First-principles data

We ran Boltzmann equation in the hybrid HSE06, with Mg's mass set to 112.4 on MgCN2 [R-3m] (temperature: 300, grain: 20, mass of: Mg, mass: 112.4) and found that its average lattice thermal conductivity at 300 K for a grain size of 20 nm (BTE, HSE06, atomic mass of one element changed) is 3.98 W/m·K.